First-principles data

* W6MgO12 in R-3, (11-20) surface plane: PET-MAD, on structures that it relaxed and DFT didn't (remark: on (11−20), next to O and W) energy barrier for H2(ads) dissociation from a machine learning force field (MLFF), with structures optimised by the same model 0.20 eV, H2 dissociation TS energy from a machine-learning potential on structures it optimized -0.36 eV, machine-learned force field (MLFF) energy of side-by-side H2 dissociation products at MLFF-optimized geometries -0.55 eV
* GaRbCl4 in Pnma: r²SCAN+rVV10 shifted to the HSE06 gap refractive index n (λ → ∞) 1.64, optical permittivity ε_opt 2.70, refractive index at 589 nm 1.66, zero-frequency electronic birefringence Δn(0) 0.012, birefringence Δn at 589 nm 0.012, Abbe number 47
* Ta5Co4P4 in I4/m: r²SCAN Ta 5d partial density of states at the Fermi level per eV per Ta atom 0.45, Co 3d partial density of states at the Fermi level per eV per Co atom 1.00, P 3p partial density of states at the Fermi level per eV per P atom 0.077
* NaLi3Fe4Mo4O20 in Cm: r²SCAN+U density ρ 3.79 g/cm3, formation energy with respect to competing phases 77 meV/atom
* Mn2BaC2 in I4/mmm: r²SCAN Ba 5d partial density of states at the Fermi level per eV per Ba atom 0.18, Mn 3d partial density of states at the Fermi level per eV per Mn atom 0.32, C 2p partial density of states at the Fermi level per eV per C atom 0.12
* V2ScAgO7 in C2: r²SCAN shifted to the HSE06 gap lowest photon energy with direct absorption coefficient α_dir ≥ 1 μm⁻¹ 3.54 eV, calculated absorption threshold measured from the band-gap energy 0.23 eV, lowest photon energy with direct absorption coefficient α_dir ≥ 10 μm⁻¹ 3.62 eV, α at 589 nm (direct transitions only) 0.00 per μm, ideal solar cell efficiency for a 0.5 μm thick absorber with direct absorption only 1.0 %
* MgHgSe2 in Pmn21: r²SCAN (remark: signs depend on the cell's orientation) second harmonic generation (SHG) coefficient d31 -54.5 pm/V, second harmonic generation (SHG) coefficient d32 41.5 pm/V, second harmonic generation (SHG) coefficient d33 4.31 pm/V
* WTbO4Br in P-1: r²SCAN (remark: 4f levels left out) calculated energy gap 2.92 eV
* FePt2Ga in I4/mmm, +2% uniaxial strain along [001]: LDA DOS within ~0.2 eV of EF 0.980 states/eV per atom, average Fermi velocity 2.643 10⁵ m/s, spin polarisation near the Fermi level -70.63 %, largest single-site spin moment (m_max) 2.784 μB
* NASICON-type AgZr2P3O12, n-type carriers: r²SCAN with spin–orbit coupling (remark: The electrons are so heavy that they may hop rather than move in bands, which the calculation assumes) S (900 K, doping 1e+18 cm⁻³) -827 μV K⁻¹, S (900 K, doping 1e+19 cm⁻³) -629 μV K⁻¹, S (900 K, doping 1e+20 cm⁻³) -431 μV K⁻¹, S (900 K, doping 1e+21 cm⁻³) -237 μV K⁻¹
* CaRuO5 in C2/m: r²SCAN maximum on-site magnetic moment 1.43 μB, magnetization 0.00 T, min(E_non-FM) − EFM -154 meV per magnetic atom
* Ga3AlAs2Sb2 in Pmm2, +1.6% biaxial strain in the (100) plane, other dimensions held: PBEsol lowest ω_opt(Γ) (< 0 if imaginary) 50.25 cm^-1
* orthorhombic Ca2Sn(100) with a rhombohedral SrZrN2(10-14) overlayer: r²SCAN+rVV10 W_sep 0.874 J m-2, shortest distance across the interface 2.33 Å
* PtNi2Ag3O6 in C2/m, (010) surface, 4.5 Å film: PBEsol+DMFT highest long-lived on-site d-electron moment in the paramagnetic (PM) phase 1.810 μB, maximum equal-time d-shell moment 1.869 μB
* BiSrBa2Na3Sb2 in Amm2: r²SCAN shifted to the HSE06 gap with spin–orbit coupling refractive index n (λ → ∞) 3.00, optical permittivity ε_opt 8.98, refractive index at 589 nm 3.91, zero-frequency electronic birefringence Δn(0) 0.020, birefringence Δn at 589 nm 0.651, lowest photon energy with direct absorption coefficient α_dir ≥ 1 μm⁻¹ 1.38 eV
* Fe4DyBaO7 in P1: r²SCAN+U elastic tensor component C11 127 GPa, elastic tensor component C12 78.7 GPa, elastic tensor component C13 103 GPa, elastic tensor component C22 168 GPa, elastic tensor component C23 100 GPa, elastic tensor component C33 174 GPa